{"formula": "WTa4", "sg": "I4/m, No. 87", "xc": "PET-OMat-S (machine-learned potential)", "volume of the unit cell [Å³]": 178.2, "number of atoms in the cell": 10, "volume per atom [Å³]": 17.82}
{"formula": "Zn2CsI5", "sg": "C2, No. 5", "xc": "GAM", "volume of the unit cell [Å³]": 745.4, "number of formula units Z": 2, "volume per atom [Å³]": 46.59}
{"formula": "SnCuBaKSe4", "sg": "I222, No. 23", "xc": "DFT (r2SCAN)", "volume of the unit cell [Å³]": 432.3, "number of formula units Z": 2}
{"formula": "HgSbP", "sg": "P3m1, No. 156", "xc": "r2SCAN+rVV10", "volume of the unit cell (Z = 1) [Å³]": 71.82}
{"formula": "C4H4N6O2", "sg": "P21/c, No. 14", "xc": "r2SCAN+rVV10", "volume of the unit cell (32 atoms) [Å³]": 289.3, "volume per atom [Å³]": 9.040}
{"formula": "ZnCuIrSr", "sg": "R3m, No. 160", "xc": "DFT (PBEsol)", "volume of the unit cell (hexagonal axes, 12 atoms) [Å³]": 248.9}
{"formula": "Sc3P2S", "sg": "Immm", "xc": "DFT (r2SCAN)", "volume of the unit cell [Å³]": 221.5, "number of atoms in the cell": 12}
{"formula": "AlGaScN3", "sg": "Imm2, No. 44", "xc": "DFT (PBE)", "volume of the unit cell [Å³]": 119.7, "number of formula units Z": 2}